{"compound": "Ba3SrRe2N6", "space_group": "P-3m1", "method": "r2SCAN shifted to the HSE06 gap", "photon energy hν at the 1 per micron onset of direct absorption [eV]": 3.42, "calculated absorption onset relative to the band gap [eV]": 0.34, "photon energy hν at the 10 per micron onset of direct absorption [eV]": 4.24, "absorption coefficient at 589 nm from direct transitions [per μm]": 0.00, "ideal solar conversion efficiency of a 0.5 micron thick PV cell without phonon-assisted absorption [%]": 2.2}